{"formula": "Cs2SiF6", "sg": "Fm-3m", "case": "electrons", "xc": "HSE06 + SOC", "thermoelectric power at 600 K and a carrier density of 1e+18 cm⁻³ [μV K⁻¹]": -499, "thermoelectric power at 600 K and a carrier density of 1e+19 cm⁻³ [μV K⁻¹]": -303, "thermoelectric power at 600 K and a carrier density of 1e+20 cm⁻³ [μV K⁻¹]": -128}
{"formula": "AsSbSnZn", "sg": "No. 9", "case": "positive charge carriers (holes)", "xc": "HSE06 + SOC", "thermoelectric power at 600 K and a carrier density of 1e+18 cm⁻³ [μV K⁻¹]": 443, "thermoelectric power at 600 K and a carrier density of 1e+19 cm⁻³ [μV K⁻¹]": 267, "thermoelectric power at 600 K and a carrier density of 1e+20 cm⁻³ [μV K⁻¹]": 133}
{"formula": "LaO6PdSb", "sg": "No. 149", "case": "free carriers (electrons)", "xc": "HSE06 + SOC", "thermoelectric power at 600 K and a carrier density of 1e+18 cm⁻³ [μV K⁻¹]": -763, "thermoelectric power at 600 K and a carrier density of 1e+19 cm⁻³ [μV K⁻¹]": -565, "thermoelectric power at 600 K and a carrier density of 1e+20 cm⁻³ [μV K⁻¹]": -368, "thermoelectric power at 600 K and a carrier density of 1e+21 cm⁻³ [μV K⁻¹]": -181}
{"formula": "F6GaSc", "sg": "No. 225", "case": "positive charge carriers (holes)", "xc": "r2SCAN + SOC", "thermoelectric power at 600 K and a carrier density of 1e+18 cm⁻³ [μV K⁻¹]": 869, "thermoelectric power at 600 K and a carrier density of 1e+19 cm⁻³ [μV K⁻¹]": 671, "thermoelectric power at 600 K and a carrier density of 1e+20 cm⁻³ [μV K⁻¹]": 473, "thermoelectric power at 600 K and a carrier density of 1e+21 cm⁻³ [μV K⁻¹]": 274}